- ScSiSe3 (space group R-3), F on Se's site, in the growth that favours it most: r2SCAN+rVV10 with HSE06 band edges defect formation energy E^f for a mid-gap Fermi level 1.34 eV
- Cu2CdSnTe4 (space group I-42m), Mg on Cu's site, in the growth that favours it most: r2SCAN+rVV10 with HSE06 band edges defect formation energy E^f for a mid-gap Fermi level 0.48 eV